Calculated properties

Within r2SCAN, monoclinic Mg2NiH4 is found to have an average energy of the polar longitudinal-optic modes of 40 meV. Within r2SCAN+rVV10 and r2SCAN, TlDyS2 [R-3m, no. 166] is found to have an average energy of the polar longitudinal-optic modes of 28 meV. gamma-Y2Si2O7 [P21/c] was studied in r2SCAN, where its average energy of the polar longitudinal-optic modes equals 71 meV. Within r2SCAN+rVV10 and r2SCAN, CsPrS2 [R-3m, no. 166] is found to have an average energy of the polar longitudinal-optic modes of 33 meV. Within r2SCAN, TiGeO4 [Cmmm, no. 65] is found to have an average energy of the polar longitudinal-optic modes of 83 meV. SrGeS2 [Pm, no. 6] was studied in r2SCAN, where its average energy of the polar longitudinal-optic modes equals 30 meV. Within r2SCAN, GeF3 [R-3, no. 148] is found to have an average energy of the polar longitudinal-optic modes of 47 meV.